Calculated properties

C10H6CoN6NaO8 (P-1) | r2SCAN+rVV10 | quadrupole coupling size (Co): 19.5 MHz | highest NQR line (Co): 3.89 MHz
GaAlZnSe3Te (P1) | PBEsol | hole mass (harmonic mean over directions): 0.286 m_e | shear modulus (Hill average): 23.85 GPa | Young's modulus (Hill average): 59.68 GPa | highest zone-centre vibration of the computed cell: 353.9 cm⁻¹ | energy of mixing from ZnAl2Se3Te and ZnGa2Se3Te in the P1 structure: 1.460 meV/atom | Poisson's ratio (Hill average): 0.251
Li-Ca-Ag-Sn compound LiCa5Ag5Sn (Imm2) | PBEsol | energy of formation: -0.32 eV per atom
GeSe (P63/mmc), biaxial ε∥ = +1.2%, (10-10) plane | HISS | density of states within about 0.2 eV of the Fermi level: 0.032 states/eV per atom | energy relative to the unstrained cell: 2.174 meV/atom | mean in-plane stress, positive in tension: 1.301 GPa
YInS2 (R-3m) | WC (remark: doubtful) | mean electron mass: 0.89 electron masses
Cu-Zn-In compound CuZnIn2 (Amm2) | r²SCAN | interband ε2 (0.5 eV): 63 | interband ε2 (0.75 eV): 75 | interband ε2 (1 eV): 36 | interband ε2 (1.25 eV): 32 | interband ε2 (1.5 eV): 35 | interband ε2 (2 eV): 24
K2AgAcF8 (P-1) | r²SCAN | nearest neighbours (Ag–F): 1.93 Å | nearest neighbours (Ac–F): 2.39 Å | nearest neighbours (K–F): 2.55 Å
ordered Mg0.75Cd0.25O (Pmmm) | HSE06 | lattice constant a: 3.059 Å | lattice constant b: 4.376 Å | lattice constant c: 6.199 Å | density: 4.990 g/cm³ | mean distance to the nearest neighbour: 2.121 Å